Simulation summary

Crystal & Space group & System & Theory & Remark & Result & measured \\
\hline
B32 InLi & - & - & optB88-vdW & - & formation energy -0.28 eV/atom & - \\
antiferroelectric NH4H2PO4 & - & - & HSE06 & - & computed least direct gap 7.28 eV; computed band gap with spin-orbit coupling 7.16 eV & NH4H2PO4 (I-42d): optical gap = 6.8 eV (approximate one-photon absorption edge) \\
tetragonal TlGaSrS4 & #125 & - & PBEsol & - & elastic constant C13 16.34 GPa; elastic constant C33 109.0 GPa; elastic constant C44 15.81 GPa; Poisson's ratio (Hill average) 0.264; longitudinal speed of sound in a polycrystal 3.581 km/s; transverse speed of sound in a polycrystal 2.029 km/s & - \\
orthorhombic NaKS3 & #36 & - & r2SCAN+rVV10 & - & energy above hull 13 meV/atom; cohesive energy 3.15 eV/atom; density 2.13 g/cm³ & - \\
orthorhombic Mn2La3N5 (100) surface & #71 & 3.6 Å thick film & HSE06 & not the ground state & largest spin moment on one atom 3.450 μB & - \\
tetragonal Mg9N2Te6 & #115 & - & r2SCAN+rVV10 & - & magnetic moment 0.00 μB/atom & - \\
cubic NbZr & #227 & - & r²SCAN & - & density of states within about 0.2 eV of the Fermi level 1.609 states/eV per atom; mean Fermi velocity 4.274 10⁵ m/s & - \\
orthorhombic PaNiNaSe3 & #63 & - & r²SCAN & - & mean Bader basin volume (Na) 10.1 Å³; mean Bader basin volume (Ni) 14.2 Å³; mean Bader basin volume (Pa) 19.8 Å³; mean Bader basin volume (Se) 31.7 Å³ & - \\